formula, symmetry, system, method, remark, calculated bandgap [eV], measured
β-SnSe, -, -, HSE06 with spin-orbit coupling, -, 0.45, SnSe (Pnma): band gap 0.9 eV (indirect)
Bi(TeO3)F, P21/m, -, HSE06 hybrid DFT, -, 4.43, -
Hf2NiPt, No. 38, -, r2SCAN meta-GGA, -, 0.00, -
SrAu9In2, No. 166, -, r2SCAN meta-GGA, -, 0.00, -
SrLaCuTeS2, No. 63, -, HSE06 hybrid DFT, -, 1.70, -
Sc7Mn6Ge8, No. 139, -, r2SCAN meta-GGA, -, 0.00, -
tetrarooseveltite (BiAsO4), -, -, HSE06 hybrid DFT, -, 4.38, -
NdCoSb2, No. 129, -, r2SCAN meta-GGA, 4f levels left out, 0.00, -
BaMg3SnN4, No. 8, -, HSE06 hybrid DFT, -, 2.36, -
C12H10Br2FeN2O6, No. 14, -, HSE06 hybrid DFT, -, 2.25, -
MgAuZn, Pm, on the lattice of MgRhZn, vdW-DF2, -, 0.00, -
Ta(PO4)2, No. 62, -, HSE06 hybrid DFT, -, 1.07, -
Li2BaSe2, No. 164, -, HSE06 hybrid DFT, -, 3.42, -
BaCu6CdIn6O14, No. 148, -, HSE06 hybrid DFT, -, 1.73, -
Sc4InN2S, No. 187, -, HSE06 hybrid DFT, -, 0.00, -
C16H12N2O5Pb, C2/c, -, HSE06 hybrid DFT, -, 3.20, -
TaRuIrRh, No. 47, -, HISS+SOC, -, 0.00, -
o-LiBH4, -, -, GW (G0W0@r2SCAN), -, 10.57, -
Si, No. 55, -, HSE06 hybrid DFT, -, 1.50, Si (diamond-type): band gap 1.1 eV (indirect)
Rb2OsF6, P-3m1, -, HSE06 hybrid DFT, -, 2.34, -
Li4Cl3Br, Pm-3m, "+2.4% biaxial strain in the (001) plane, other dimensions held", WC, -, 5.62, -
Co(IO3)2·4H2O, P21/c, -, HSE06 hybrid DFT, -, 4.20, -
YBiS, No. 129, -, r2SCAN+rVV10, -, 0.00, -
Sn2CN4, No. 41, "uniaxial [001] strain of +2.4%, laterally clamped", DFT-LDA, -, 1.56, -